First-principles data

At the r2SCAN meta-GGA level, V<sub>2</sub>B<sub>3</sub> (Cmcm, No. 63) (temp. 300 K) (remark: metallic, and in good metals electrons carry most of the heat; the lattice part leaves out scattering by electrons, so may be too high) shows an electronic thermal conductivity by Wiedemann Franz at 300 K of 56 W/(m K), a lattice thermal conductivity of 100 W/(m K), an isotopically pure lattice thermal conductivity of 100 W/(m K), a lattice thermal conductivity in 100 nm grains of 30 W/(m K), a lattice thermal diffusivity of 32 mm²/s, an isochoric heat capacity of 3.12 MJ/(m³ K) and a heat capacity weighted anharmonic linewidth percent of frequency of 0.41.
At the r2SCAN meta-GGA level, TiAu<sub>2</sub>Zn (P4/mmm, No. 123) (remark: metallic, and in good metals electrons carry most of the heat) shows an electronic thermal conductivity by Wiedemann Franz at 300 K (PBEsol) of 42 W/(m K), a bulk over shear modulus of 3.02, a longitudinal sound speed of 3.98 km/s, a transverse sound speed of 1.91 km/s, a mean sound speed of 2.14 km/s, a Debye temperature of 252 K and a minimum lattice thermal conductivity of 0.67 W/(m K).
At the r2SCAN meta-GGA level, MoCo<sub>2</sub>B<sub>4</sub> (Immm, No. 71) (remark: metallic, and in good metals electrons carry most of the heat) shows an electronic thermal conductivity by Wiedemann Franz at 300 K of 65 W/(m K), a bulk over shear modulus of 1.63, a longitudinal sound speed of 8.83 km/s, a transverse sound speed of 5.13 km/s, a mean sound speed of 5.69 km/s, a Debye temperature of 844 K and a minimum lattice thermal conductivity of 2.6 W/(m K).
At the r2SCAN meta-GGA level, Sr<sub>3</sub>Al<sub>2</sub>Sn<sub>2</sub> (Immm, No. 71) (remark: metallic, and in good metals electrons carry most of the heat) shows an electronic thermal conductivity by Wiedemann Franz at 300 K of 9.3 W/(m K), a bulk over shear modulus of 1.39, a longitudinal sound speed of 4.32 km/s, a transverse sound speed of 2.62 km/s, a mean sound speed of 2.90 km/s, a Debye temperature of 272 K and a minimum lattice thermal conductivity of 0.53 W/(m K).
According to r2SCAN meta-GGA, ErCoSi<sub>2</sub> (Cmcm, No. 63) (remark: metallic, and in good metals electrons carry most of the heat) has an electronic thermal conductivity by Wiedemann Franz at 300 K of 33 W/(m K), a bulk over shear modulus of 2.13, a longitudinal sound speed of 5.48 km/s, a transverse sound speed of 2.94 km/s, a mean sound speed of 3.29 km/s, a Debye temperature of 391 K and a minimum lattice thermal conductivity of 1.0 W/(m K).
At the r2SCAN meta-GGA level, V<sub>3</sub>Zn (Cmmm, No. 65) (remark: metallic, and in good metals electrons carry most of the heat) shows an electronic thermal conductivity by Wiedemann Franz at 300 K of 26 W/(m K), a bulk over shear modulus of 2.61, a longitudinal sound speed of 5.26 km/s, a transverse sound speed of 2.65 km/s, a mean sound speed of 2.97 km/s, a Debye temperature of 372 K and a minimum lattice thermal conductivity of 1.0 W/(m K).
At the r2SCAN meta-GGA level, rock-salt scandium monoselenide (Fm-3m, No. 225) (remark: metallic, and in good metals electrons carry most of the heat) shows an electronic thermal conductivity by Wiedemann Franz at 300 K of 11 W/(m K), a bulk over shear modulus of 1.99, a longitudinal sound speed of 5.41 km/s, a transverse sound speed of 2.97 km/s, a mean sound speed of 3.31 km/s, a Debye temperature of 361 K and a minimum lattice thermal conductivity of 0.85 W/(m K).
At the r2SCAN+rVV10 level, Sr<sub>2</sub>AuAl (R3m, No. 160) (remark: metallic, and in good metals electrons carry most of the heat) shows an electronic thermal conductivity by Wiedemann Franz at 300 K (r2SCAN) of 21 W/(m K), a bulk over shear modulus of 2.28, a longitudinal sound speed of 2.82 km/s, a transverse sound speed of 1.48 km/s, a mean sound speed of 1.66 km/s, a Debye temperature of 151 K and a minimum lattice thermal conductivity of 0.30 W/(m K).
According to r2SCAN meta-GGA, ThCr2Si2-type TbIr2Si2 (remark: metallic, and in good metals electrons carry most of the heat) has an electronic thermal conductivity by Wiedemann Franz at 300 K of 39 W/(m K), a bulk over shear modulus of 1.63, a longitudinal sound speed of 5.32 km/s, a transverse sound speed of 3.09 km/s, a mean sound speed of 3.43 km/s, a Debye temperature of 402 K and a minimum lattice thermal conductivity of 0.99 W/(m K).
At the r2SCAN meta-GGA level, Sc<sub>4</sub>Ir<sub>7</sub>Ge<sub>6</sub> (Im-3m, No. 229) (remark: metallic, and in good metals electrons carry most of the heat) shows an electronic thermal conductivity by Wiedemann Franz at 300 K of 13 W/(m K), a bulk over shear modulus of 1.72, a longitudinal sound speed of 5.34 km/s, a transverse sound speed of 3.05 km/s, a mean sound speed of 3.39 km/s, a Debye temperature of 402 K and a minimum lattice thermal conductivity of 1.0 W/(m K).
At the r2SCAN meta-GGA level, Ag<sub>6</sub>ZnSn (Amm2, No. 38) (remark: metallic, and in good metals electrons carry most of the heat) shows an electronic thermal conductivity by Wiedemann Franz at 300 K of 84 W/(m K), a bulk over shear modulus of 4.46, a longitudinal sound speed of 3.54 km/s, a transverse sound speed of 1.47 km/s, a mean sound speed of 1.66 km/s, a Debye temperature of 190 K and a minimum lattice thermal conductivity of 0.53 W/(m K).
According to r2SCAN meta-GGA, Zr3C2N (I4/mmm) (remark: metallic, and in good metals electrons carry most of the heat) has an electronic thermal conductivity by Wiedemann Franz at 300 K of 47 W/(m K), a bulk over shear modulus of 1.32, a longitudinal sound speed of 8.49 km/s, a transverse sound speed of 5.21 km/s, a mean sound speed of 5.75 km/s, a Debye temperature of 734 K and a minimum lattice thermal conductivity of 1.9 W/(m K).
At the r2SCAN meta-GGA level, CrB-type tantalum monoboride (temp. 300 K) (remark: metallic, and in good metals electrons carry most of the heat; the lattice part leaves out scattering by electrons, so may be too high) shows an electronic thermal conductivity by Wiedemann Franz at 300 K of 81 W/(m K), a lattice thermal conductivity of 150 W/(m K), an isotopically pure lattice thermal conductivity of 160 W/(m K), a lattice thermal conductivity in 100 nm grains of 44 W/(m K), a lattice thermal diffusivity of 56 mm²/s, an isochoric heat capacity of 2.75 MJ/(m³ K) and a heat capacity weighted anharmonic linewidth percent of frequency of 0.20.
According to r2SCAN meta-GGA, Zr<sub>2</sub>Pd<sub>4</sub>ZnAl (P-3m1, No. 164) (remark: metallic, and in good metals electrons carry most of the heat) has an electronic thermal conductivity by Wiedemann Franz at 300 K of 27 W/(m K), a bulk over shear modulus of 3.23, a longitudinal sound speed of 5.07 km/s, a transverse sound speed of 2.37 km/s, a mean sound speed of 2.67 km/s, a Debye temperature of 309 K and a minimum lattice thermal conductivity of 0.83 W/(m K).
At the r2SCAN meta-GGA level, Co<sub>4</sub>Al<sub>3</sub>Si (P4/mmm, No. 123) (remark: metallic, and in good metals electrons carry most of the heat) shows an electronic thermal conductivity by Wiedemann Franz at 300 K (PBEsol) of 100 W/(m K), a bulk over shear modulus of 1.64, a longitudinal sound speed of 7.54 km/s, a transverse sound speed of 4.37 km/s, a mean sound speed of 4.85 km/s, a Debye temperature of 648 K and a minimum lattice thermal conductivity of 1.8 W/(m K).
According to r2SCAN meta-GGA, TaCr<sub>2</sub> (Fd-3m, No. 227) (temp. 300 K) (remark: metallic, and in good metals electrons carry most of the heat; the lattice part leaves out scattering by electrons, so may be too high) has an electronic thermal conductivity by Wiedemann Franz at 300 K of 19 W/(m K), a lattice thermal conductivity of 36 W/(m K), an isotopically pure lattice thermal conductivity of 37 W/(m K), a lattice thermal conductivity in 100 nm grains of 16 W/(m K), a lattice thermal diffusivity of 13 mm²/s, an isochoric heat capacity of 2.76 MJ/(m³ K) and a heat capacity weighted anharmonic linewidth percent of frequency of 0.25.